Calculated properties

Crystal	Space group	Theory	Result
ErBiO3	R3c	r2SCAN	volume of the unit cell (hexagonal axes) 464.4 Å³; number of formula units Z 6
MoWAu10	C2/m	HISS	volume of the unit cell (24 atoms) 422.8 Å³; volume per atom 17.62 Å³
TiTaC2	P4/mmm	r2SCAN	volume of the unit cell 42.60 Å³; number of formula units Z 1; volume per atom 10.65 Å³
Ti3TaNb6	P4mm	PBE	unit cell volume (10 atoms) 178.1 Å³; volume per atom 17.81 Å³